Computed values

formula & symmetry & functional & result \\
\hline
ordered Ba0.5Ca0.5ZrO3 & #38 & LDA & volume of the unit cell 280.9 Å³; number of atoms in the cell 20 \\
Co2V2O7 & #12 & PBEsol & cell volume V 251.8 Å³; number of formula units Z 2 \\
Al7B18 & #166 & r²SCAN & conventional cell volume (hexagonal axes) 663.0 Å³; number of atoms in the cell 75; volume per atom 8.840 Å³ \\
Ba8Ni & #187 & r²SCAN & cell volume 1054 Å³; number of formula units Z 2 \\
CrV2Se6 & #12 & r2SCAN+rVV10 & cell volume (18 atoms) 374.8 Å³; volume per atom 20.82 Å³ \\
Bi3FeMo2O12 & C2/c & RPBE & cell volume (72 atoms) 1094 Å³ \\
C & #166 & rev-vdW-DF2 & unit cell volume (hexagonal axes) 108.1 Å³; number of atoms in the cell 12 \\
hexagonal LiBH4 & - & r²SCAN & unit-cell volume (Z = 2) 109.7 Å³ \\
Fr2Li3Cl5 & C2/m & HSE06 & conventional cell volume 563.6 Å³; number of atoms in the cell 20 \\
B2NAs & #44 & rVV10 & cell volume 446.1 Å³; number of atoms in the cell 32; volume per atom 13.94 Å³ \\
Ni9Al3C & #123 & r²SCAN & cell volume V 140.0 Å³; number of formula units Z 1; volume per atom 10.77 Å³ \\
SrMgAu2Ga2 & #164 & r²SCAN & cell volume V 128.6 Å³; number of formula units Z 1 \\
LiMn2OF3 & #107 & r2SCAN+U & cell volume V (Z = 2) 158.9 Å³; volume per atom 11.35 Å³ \\
BaSr3Cu8O16 & #65 & r²SCAN & unit cell volume 804.2 Å³; number of formula units Z 2 \\
ZnNH & #29 & rev-vdW-DF2 & unit cell volume 131.6 Å³; number of atoms in the cell 12 \\
Ba2ZrSnO6 & #225 & rVV10 & volume of the unit cell 597.2 Å³; number of atoms in the cell 40 \\